Simulation summary

Zr2MoWSi2 (C2/m) / PET-MAD-S 1.6 (machine-learned potential) / ΔE_mix vs. I4/mmm ZrMoSi and I4/mmm ZrWSi 5.852 meV/atom